Calculated properties

crystal; symmetry; system; theory; result
olivine Mg2GeO4; -; -; r²SCAN+U, scaled to measurement; photoluminescence (PL) emission energy of divalent manganese from r2SCAN with a Hubbard U correction 1.89 eV
rhombohedral Bi6TeO12; R-3; substitutional tin impurity at the bismuth site; r²SCAN+rVV10 with HSE06 band edges; "(+1/−1) level relative to the valence band maximum 2.26 eV; (+1/−1) level's depth below the conduction band minimum 1.26 eV"
tetragonal ScIrZn2; I4/mmm; -; r2SCAN; bulk elastic modulus 146 GPa
tetragonal Ca2MgIn; P4/mmm; -; r2SCAN; V/N 29.1 A^3/atom